crystal; space group; method; result
ZrSc2Pt3Cd3; Amm2; HSE12; unit cell volume (Z = 2) 346.4 Å³
HgZnS₂ (mercury zinc sulfide); #122; rMS-RPBEl; "volume of the unit cell 369.2 Å³; number of formula units Z 4"